Simulation summary

Ga2SnO4 (Ama2), (010)-oriented surface, top layer a half layer of O, then Sn, from the bulk band edges | r2SCAN | surface electron affinity (EA) 3.6 eV
Sc5Te (P4/mmm) | r2SCAN | average volume per atom 24 Å³/atom
Tl3Mg2NiF9 (P-3m1) | r²SCAN+U | formation energy relative to the convex hull 2 meV atom⁻¹ | calculated density 7.25 g/cm3 | formation energy per atom including spin-orbit coupling -2.739 eV per atom
Ca6Mg2P (Fm-3m) | r2SCAN | magnetisation μ_0M 0.024 T | spin polarization of the density of states at the Fermi level -7 %
ZnSe(100) (F-43m)/AlInP2(001) (P-4m2) [zincblende (100)] heterointerface, coincidence cell 4 | r²SCAN+rVV10 with HSE06 band edges (remark: not checked against measurements) | valence band offset of ZnSe with respect to AlInP2 0.10 eV | conduction band offset of ZnSe with respect to AlInP2 0.25 eV
CuCoHfS4 (Imma) | r2SCAN | mean Bader basin volume V_Bader of Cu 13.8 Å³ | mean Bader basin volume V_Bader of Co 9.8 Å³ | mean Bader basin volume V_Bader of Hf 11.9 Å³ | mean Bader basin volume V_Bader of S 22.1 Å³
LiO2 (lithium superoxide) (P21/c) | SCAN | calculated smallest direct gap 0.632 eV
SrZnOSe (P63mc) | r2SCAN | ordinary refractive index 2.265 | refractive index for light polarized along the c axis 2.033
AgCuZnSiTe4 (I-4), (110)-oriented surface, top layer a half layer of AgCuTe2, then Te, from the bulk band edges | HSE06 | surface ionization energy 5.5 eV
Mn2PtNi6 (C2/m) | AM05 | magnetic moment 1.1 μB/atom
CaLaPdZn (F-43m) | MACE-MPA-0 (machine-learned potential) | G_VRH 18.97 GPa | Young's modulus E in the Hill approximation 50.15 GPa | C11 73.33 GPa | C12 33.66 GPa | C44 18.42 GPa | Poisson's ratio (Voigt–Reuss–Hill average) 0.322
protoenstatite (magnesium metasilicate), at 600 K | r2SCAN | median speed of the phonons responsible for heat conduction along the hardest heat-flow direction 2.5 km s⁻¹ | median phonon scattering time for heat-carrying modes in the direction of poorest heat conduction 1.1 ps
Zn5TeSe4 (I-4m2), interstitial selenium, in the growth that favours it most | r²SCAN with HSE06 band edges | charge-state +1 formation energy (E_F at the VB maximum) 2.24 eV | charge-state 0 formation energy (E_F at the VB maximum) 2.55 eV | charge-state -1 formation energy (E_F at the VB maximum) 5.58 eV | charge-state -2 formation energy (E_F at the VB maximum) 7.30 eV
BaCaMgAs2 (Cmc21) | r²SCAN + SOC (remark: The undoped crystal's own electrons and holes change the coefficient by 10 μV/K or more up to 10¹⁸ per cm³ at 900 K, and the second set's often at heavier doping and lower temperature too. Those values hang on the gap, and on giving electrons and holes the same relaxation time. r2SCAN usually makes a gap too narrow. HSE06 gives these bands a gap of 1.19 eV) | thermoelectric power of the undoped crystal parallel to the a axis at 600 K -700 uV/K | thermoelectric power of the undoped crystal parallel to the a axis at 900 K -509 uV/K | S_b (undoped, 600 K) -169 uV/K | S_b (undoped, 900 K) -152 uV/K | Seebeck coefficient along c at zero doping and T = 600 K 518 uV/K | Seebeck coefficient along c at zero doping and T = 900 K 336 uV/K
La2Rh4IrB4 (Fmmm) | r2SCAN | number of electrons in occupied 5d states per La atom 2.0 | barycentre of the filled part of the La 5d band referenced to the Fermi energy -3.45 eV | number of electrons in occupied 4f states per La atom 0.2 | barycentre of the filled part of the La 4f band referenced to the Fermi energy -2.59 eV | number of electrons in occupied 4d states per Rh atom 8.1 | barycentre of the filled part of the Rh 4d band referenced to the Fermi energy -3.82 eV
Rb2PoAt6 (I4/m) | r²SCAN+rVV10 | zz component of the Rb electric-field-gradient tensor in its principal axis system -1.49 ×10²¹ V/m² | asymmetry parameter η of the Rb EFG tensor 0.00 | abs(C_Q) for Rb 4.80 MHz | Rb NQR frequency ν_NQR (highest line) 2.40 MHz | zz component of the Po electric-field-gradient tensor in its principal axis system 10.4 ×10²¹ V/m² | asymmetry parameter η of the Po EFG tensor 0.00